Computed values

crystal	space group	method	remark	top optical phonon [cm-1]
AgLuTe2	R-3m	r²SCAN	without LO-TO splitting	135